Simulation summary

## ZrCo$_{2}$In (Fm$\bar{3}$m)
r²SCAN results
incompressibility: 144 GPa

## Y$_{3}$Pt$_{2}$Ag (Cmmm)
r²SCAN results
incompressibility: 103 GPa

## CuGaAlF$_{7}$ (P$\bar{1}$)
r²SCAN+D4 results
incompressibility: 33 GPa

## SbTaO4 (Cmc21)
PBEsol results
incompressibility: 78 GPa

## ordered Hf$_{0.5}$Zr$_{0.5}$Cl$_{4}$ (C2)
r²SCAN+rVV10 results
incompressibility: 18 GPa

## Lu$_{2}$Pt$_{5}$Si$_{2}$ (P4/mmm)
HSE06 results
incompressibility: 176 GPa

## CoBr$_{2}$ (P$\bar{3}$m1)
vdW-DF3-opt2, Reuss's bound, as under hydrostatic pressure results
incompressibility: 24 GPa
experimental value: bulk modulus = 24.9 GPa

## CaZn$_{2}$O$_{3}$ (Immm)
r²SCAN results
incompressibility: 139 GPa

## ScNb$_{2}$B$_{6}$ (P6/mmm)
r²SCAN results
incompressibility: 265 GPa

## Sr$_{2}$Pt$_{2}$Ga (Immm)
r²SCAN results
incompressibility: 70 GPa

## Sc2Mg3Pt4 (C2/m)
r²SCAN results
incompressibility: 121 GPa

## ScOCl (Pmmn)
r²SCAN+rVV10 results
incompressibility: 40 GPa